Computed values

FeCoSb4O12 (Cmmm, No. 65)
functional: r²SCAN+U
elastic stiffness C44: 92.4 GPa
elastic stiffness C55: 98.5 GPa
elastic stiffness C66: 46.3 GPa

PrAs2 (P21/c, No. 14)
functional: DFT-r2SCAN
elastic stiffness C44: 45.4 GPa
elastic stiffness C55: 50.9 GPa
elastic stiffness C66: 49.9 GPa
elastic stiffness C15: -3.4 GPa
elastic stiffness C25: -6.8 GPa
elastic stiffness C35: 8.2 GPa

Lu4Os7Ge6 (Im-3m)
functional: DFT-r2SCAN
elastic stiffness C11: 324 GPa
elastic stiffness C12: 119 GPa
elastic stiffness C44: 90.0 GPa

PtNi2Si (I4/mcm, No. 140)
functional: DFT-r2SCAN
elastic stiffness C11: 368 GPa
elastic stiffness C12: 153 GPa
elastic stiffness C13: 166 GPa
elastic stiffness C33: 375 GPa
elastic stiffness C44: 97.4 GPa
elastic stiffness C66: 58.8 GPa

InZr4C2 (R-3m, No. 166)
functional: DFT-r2SCAN
elastic stiffness C11: 282 GPa
elastic stiffness C12: 60.1 GPa
elastic stiffness C13: 56.9 GPa
elastic stiffness C33: 235 GPa
elastic stiffness C44: 46.5 GPa
elastic stiffness C14: 20.8 GPa

Ag4EuSb2 (R-3m, No. 166)
functional: DFT-r2SCAN
elastic stiffness C11: 118 GPa
elastic stiffness C12: 49.8 GPa
elastic stiffness C13: 32.7 GPa
elastic stiffness C33: 82.9 GPa
elastic stiffness C44: 12.1 GPa
elastic stiffness C14: 16.8 GPa

V2Se9 (C2/c, No. 15)
functional: r²SCAN+rVV10
elastic stiffness C44: 2.4 GPa
elastic stiffness C55: 19.0 GPa
elastic stiffness C66: 7.6 GPa
elastic stiffness C15: 9.5 GPa
elastic stiffness C25: 3.4 GPa
elastic stiffness C35: 10.4 GPa

Ga4Pt3Pd (R3, No. 146)
functional: DFT-r2SCAN
elastic stiffness C15: -1.6 GPa

Ir9V2Ti (P4/mmm, No. 123)
functional: DFT-r2SCAN
elastic stiffness C11: 549 GPa
elastic stiffness C12: 234 GPa
elastic stiffness C13: 233 GPa
elastic stiffness C33: 547 GPa
elastic stiffness C44: 274 GPa
elastic stiffness C66: 278 GPa

Y4CTe2S (P2/m, No. 10)
functional: DFT-r2SCAN
elastic stiffness C46: 15.1 GPa

TaHoO4 (P2/c, No. 13)
functional: DFT-r2SCAN
elastic stiffness C46: -3.8 GPa

PdCoSb4 (P2/m, No. 10)
functional: DFT-r2SCAN
elastic stiffness C11: 138 GPa
elastic stiffness C12: 101 GPa
elastic stiffness C13: 61.9 GPa
elastic stiffness C22: 130 GPa
elastic stiffness C23: 45.5 GPa
elastic stiffness C33: 224 GPa